DFT results

FeON (I4/mmm) | DFT (r2SCAN) | vibrational entropy (50 K): 2.7 J/(mol K) | vibrational entropy (100 K): 12.6 J/(mol K) | vibrational entropy (200 K): 37.8 J/(mol K) | vibrational entropy (298 K): 59.4 J/(mol K) | vibrational entropy (600 K): 104.4 J/(mol K) | vibrational entropy (1000 K): 140.1 J/(mol K)
rock-salt ScS | DFT (r2SCAN) | vibrational entropy (50 K): 3.0 J/(mol K) | vibrational entropy (100 K): 13.8 J/(mol K) | vibrational entropy (200 K): 36.4 J/(mol K) | vibrational entropy (298 K): 53.4 J/(mol K) | vibrational entropy (600 K): 86.4 J/(mol K) | vibrational entropy (1000 K): 111.4 J/(mol K)